C12H22CaO14 [C2], holes by HSE06 + SOC => S at carrier concentration 1e+18 cm⁻³ and T = 300 K 690 uV/K, S at carrier concentration 1e+19 cm⁻³ and T = 300 K 491 uV/K, S at carrier concentration 1e+20 cm⁻³ and T = 300 K 291 uV/K, S at carrier concentration 1e+21 cm⁻³ and T = 300 K 84 uV/K
cubic Ba2ZnTeO6 [Fm-3m], hole transport by HSE06 + SOC => S at carrier concentration 1e+18 cm⁻³ and T = 300 K 739 uV/K, S at carrier concentration 1e+19 cm⁻³ and T = 300 K 540 uV/K, S at carrier concentration 1e+20 cm⁻³ and T = 300 K 344 uV/K, S at carrier concentration 1e+21 cm⁻³ and T = 300 K 159 uV/K
AlF3 [Pm-3m], holes by HSE06 + SOC => S at carrier concentration 1e+18 cm⁻³ and T = 300 K 797 uV/K, S at carrier concentration 1e+19 cm⁻³ and T = 300 K 598 uV/K, S at carrier concentration 1e+20 cm⁻³ and T = 300 K 400 uV/K, S at carrier concentration 1e+21 cm⁻³ and T = 300 K 204 uV/K
triclinic Sr3P4O13 (strontium tetraphosphate) [P-1], hole transport by HSE06 + SOC (remark: The holes are so heavy that they may hop rather than move in bands, which the calculation assumes) => S at carrier concentration 1e+18 cm⁻³ and T = 300 K 716 uV/K, S at carrier concentration 1e+19 cm⁻³ and T = 300 K 517 uV/K, S at carrier concentration 1e+20 cm⁻³ and T = 300 K 317 uV/K, S at carrier concentration 1e+21 cm⁻³ and T = 300 K 104 uV/K
Pb(SeO3)2 [P21/c], electrons by HSE06 + SOC => S at carrier concentration 1e+18 cm⁻³ and T = 300 K -525 uV/K, S at carrier concentration 1e+19 cm⁻³ and T = 300 K -328 uV/K, S at carrier concentration 1e+20 cm⁻³ and T = 300 K -149 uV/K, S at carrier concentration 1e+21 cm⁻³ and T = 300 K -38 uV/K
BaBi4O6Br2 [I4/mmm], electrons by r²SCAN + SOC (remark: The undoped crystal's own electrons and holes change the coefficient by 10 μV/K or more up to 10²⁰ per cm³ at 300 K, up to 10²⁰ at 600 K and up to 10²⁰ at 900 K, and the second set's often at heavier doping and lower temperature too. Those values hang on the overlap, and on giving electrons and holes the same relaxation time. r2SCAN can close a real gap) => S at carrier concentration 1e+18 cm⁻³ and T = 300 K -2 uV/K, S at carrier concentration 1e+19 cm⁻³ and T = 300 K -2 uV/K, S at carrier concentration 1e+20 cm⁻³ and T = 300 K -4 uV/K, S at carrier concentration 1e+21 cm⁻³ and T = 300 K -10 uV/K
YPtAs [P63/mmc], electrons by r²SCAN + SOC (remark: The undoped crystal's own electrons and holes change the coefficient by 10 μV/K or more up to 10²¹ per cm³ at 300 K, up to 10²¹ at 600 K and up to 10²¹ at 900 K, and the second set's often at heavier doping and lower temperature too. Those values hang on the overlap, and on giving electrons and holes the same relaxation time. r2SCAN can close a real gap) => S at carrier concentration 1e+21 cm⁻³ and T = 300 K -4 uV/K
rhombohedral Ag4Bi3InS8 [R-3m], electrons as charge carriers by r²SCAN + SOC (remark: The undoped crystal's own electrons and holes change the coefficient by 10 μV/K or more up to 10²⁰ per cm³ at 300 K, up to 10²⁰ at 600 K and up to 10²⁰ at 900 K, and the second set's often at heavier doping and lower temperature too. Those values, of which some even have their sign reversed, hang on the overlap, and on giving electrons and holes the same relaxation time. r2SCAN can close a real gap. HSE06 gives these bands a gap of 0.06 eV) => S at carrier concentration 1e+18 cm⁻³ and T = 300 K 41 uV/K, S at carrier concentration 1e+19 cm⁻³ and T = 300 K 38 uV/K, S at carrier concentration 1e+20 cm⁻³ and T = 300 K -16 uV/K
orthorhombic Cs2Ni3Se4 [Fmmm], hole transport by HSE06 + SOC => S at carrier concentration 1e+18 cm⁻³ and T = 300 K 613 uV/K, S at carrier concentration 1e+19 cm⁻³ and T = 300 K 414 uV/K, S at carrier concentration 1e+20 cm⁻³ and T = 300 K 218 uV/K, S at carrier concentration 1e+21 cm⁻³ and T = 300 K 44 uV/K
orthorhombic GeF2 (germanium difluoride) [P212121], electrons as charge carriers by HSE06 + SOC => S at carrier concentration 1e+18 cm⁻³ and T = 300 K -543 uV/K, S at carrier concentration 1e+19 cm⁻³ and T = 300 K -348 uV/K, S at carrier concentration 1e+20 cm⁻³ and T = 300 K -170 uV/K, S at carrier concentration 1e+21 cm⁻³ and T = 300 K -76 uV/K
triclinic ZnGa2SeS3 [P1], hole transport by r²SCAN + SOC => S at carrier concentration 1e+18 cm⁻³ and T = 300 K 532 uV/K, S at carrier concentration 1e+19 cm⁻³ and T = 300 K 339 uV/K, S at carrier concentration 1e+20 cm⁻³ and T = 300 K 174 uV/K, S at carrier concentration 1e+21 cm⁻³ and T = 300 K 82 uV/K
rhombohedral Li2Si [R-3m], electrons as charge carriers by r²SCAN + SOC (remark: The undoped crystal's own electrons and holes change the coefficient by 10 μV/K or more up to 10²¹ per cm³ at 300 K, up to 10²¹ at 600 K and up to 10²¹ at 900 K, and the second set's often at heavier doping and lower temperature too. Those values hang on the overlap, and on giving electrons and holes the same relaxation time. r2SCAN can close a real gap. HSE06 gives these bands no gap) => S at carrier concentration 1e+18 cm⁻³ and T = 300 K -3 uV/K, S at carrier concentration 1e+19 cm⁻³ and T = 300 K -3 uV/K, S at carrier concentration 1e+20 cm⁻³ and T = 300 K -3 uV/K, S at carrier concentration 1e+21 cm⁻³ and T = 300 K -2 uV/K